Calculated properties

| compound | space group | functional | refractive index at long wavelengths | electronic permittivity | refractive index at 589 nm | birefringence at long wavelengths | birefringence at 589 nm | Abbe number |
|---|---|---|---|---|---|---|---|---|
| BaGa3Cr9O19 | P63mc | r2SCAN+U shifted to the HSE06 gap | 2.10 | 4.43 | 2.16 | 0.044 | 0.047 | 29 |